Compound	Space group	System	Method	Result
AsCsS₂	Cm, No. 8	-	DFT-HSE06	calculated band gap 1.40 eV
Au₆GeSr	R3̄m, No. 166	-	DFT-r2SCAN	states at Fermi level with spin-orbit coupling 0.36 per eV per atom
AsLaTe	Pnma, No. 62	-	r²SCAN+rVV10	mean Bader charge (La) 1.66 e; mean Bader charge (As) -0.60 e; mean Bader charge (Te) -1.06 e
BaO(100) on AlP(100)	-	-	r²SCAN+rVV10	work of separation 1.66 J/m²; shortest distance across 1.78 Å; interface dipole -3.72 eV
Ge₄HfNi₂Zr	P4mm, No. 99	-	DFT-r2SCAN	magnetisation 0.10 T; spin polarisation at Fermi level 7 %
BaCd2Ge2	I4/mmm	-	DFT-r2SCAN	interband ε2 (0.5 eV) 12; interband ε2 (0.75 eV) 15; interband ε2 (1 eV) 19; interband ε2 (1.25 eV) 29; interband ε2 (1.5 eV) 25; interband ε2 (2 eV) 18
Ni6FeO7	C2/c	-	r²SCAN+U	density 6.63 g/cm³; energy above competing phases 35 meV/atom
ZnBr₂ (zinc bromide)	I4₁/acd, No. 142	Cu interstitial (Cuᵢ)	r²SCAN+rVV10 with HSE06 band edges	relaxation energy (hole capture at charge -1) 0.84 eV
CaGa₄O₈Sr	Imm2, No. 44	T = 300 K	DFT-r2SCAN	frequency below which heat is carried (50%) 57 cm-1; frequency below which heat is carried (90%) 271 cm-1
BBiO₅Ti	C2/c, No. 15	-	r²SCAN+SOC	r2SCAN gap with the coupling 2.26 eV
I₈K₃Rb₃Sn	R3̄m, No. 166	-	r²SCAN+rVV10	energy above hull 21 meV/atom; cohesive energy 2.81 eV/atom; density 3.50 g/cm³; formation energy with spin-orbit coupling -1.442 eV/atom
Al₂Ga₉Sr₃	Immm, No. 71	-	DFT-r2SCAN	states at the Fermi level per eV per atom of its element (Sr 4d) 0.35; states at the Fermi level per eV per atom of its element (Ga 4s) 0.068; states at the Fermi level per eV per atom of its element (Ga 4p) 0.26; states at the Fermi level per eV per atom of its element (Al 3p) 0.28